When niobium tetrabromide (NbBr4) in C2/m, monoclinic is calculated with r2SCAN+rVV10, the rms displacement along one axis at 0 K (Nb) is 0.039 Å and the rms displacement along one axis at 0 K (Br) is 0.050 Å. When the barium lanthanum tantalum nitride BaLa2Ta2N6 in I4/mmm, tetragonal is calculated with r2SCAN, the rms displacement along one axis at 0 K (Ba) is 0.035 Å, the rms displacement along one axis at 0 K (La) is 0.033 Å, the rms displacement along one axis at 0 K (Ta) is 0.027 Å and the rms displacement along one axis at 0 K (N) is 0.064 Å.